DFT results

According to PET-OMat-S (machine-learned potential), CaSnP2 (I-42d) has a unit cell volume (16 atoms) of 434.7 Å³. According to optB86b-vdW, ZrCl4 (P2/c) has a unit-cell volume (Z = 2) of 273.0 Å³. According to r²SCAN+U, LiMo2O3(PO4)2 (P21/m) has a cell volume V (64 atoms) of 805.1 Å³. At the DFT-PBE level, BaSrZrSnO6 (F-43m) shows a unit cell volume of 587.7 Å³ and a number of formula units Z of 4. At the DFT (LDA) level, Ti2Pd2AlP (R3m) shows a cell volume V (hexagonal axes) of 291.9 Å³ and a number of atoms in the cell of 18. At the DFT-r2SCAN level, Zr4C2PSe (P-6m2) shows a conventional cell volume of 129.3 Å³ and a number of atoms in the cell of 8. According to DFT-r2SCAN, LaCuGe (P63/mmc) has a unit cell volume of 132.1 Å³ and a number of atoms in the cell of 6. According to DFT-r2SCAN, Al3P2As (I-4m2) has a cell volume (Z = 2) of 255.0 Å³. According to DFT-r2SCAN, Co8Sn (I4/mmm) has a conventional cell volume of 213.3 Å³ and a number of atoms in the cell of 18. According to DFT (LDA), InGa3P2As2 (P3m1) has a unit cell volume (8 atoms) of 176.2 Å³ and a volume per atom of 22.03 Å³. According to DFT-r2SCAN, SnSi7 (P-43m) has a unit cell volume (8 atoms) of 173.6 Å³. According to DFT-PBEsol, HfSiGe2O8 (Cmmm) has a conventional cell volume (Z = 2) of 234.7 Å³.